First-principles data

r2SCAN+rVV10 run on La₃N₂I₃ (#63) finished: energy above the ground-state hull = 44 meV per atom, atomization energy per atom = 5.08 eV atom⁻¹, calculated density = 5.86 g/cm3, E_form (SOC) = -1.740 eV atom⁻¹
r2SCAN with the coupling to phonons run on BaMg2 (P63/mmc) finished: Sommerfeld coefficient γ (r2SCAN, SOC-corrected where applicable) = 7.20 mJ/(mol K²)
r2SCAN+U run on Ba3V(BO3)3 (R-3) finished: hole effective mass along c = 24 mₑ
r²SCAN run on Cu₆LaCa₂ (#191) finished: hyperbolic bandwidth = 0.00 eV, average imaginary part of the interband relative permittivity (800–2500 nm) = 31
r²SCAN run on Ga₃Pt₃Y (#148) finished: average QTAIM charge of Y = 1.77 e, average QTAIM charge of Pt = -1.13 e, average QTAIM charge of Ga = 0.54 e
GGA-PBEsol run on ZnHg₂Be₂S₅ (#119) finished: directionally averaged hole effective mass (harmonic mean) = 0.316 mₑ
r²SCAN run on CdHg2Zn3S6 (Pmm2) finished: calculated density = 5.550 g/cm3, ⟨dNN⟩ = 2.413 angstrom, cell parameter a = 3.961 angstrom, b-axis lattice constant = 3.963 angstrom, unit cell dimension c = 17.19 angstrom, average S-site bond length (4 nearest neighbors) = 2.448 angstrom
rev-vdW-DF2 run on AgTi (#123) finished: lowest zone-center optical phonon frequency (negative if imaginary) = 157.0 cm-1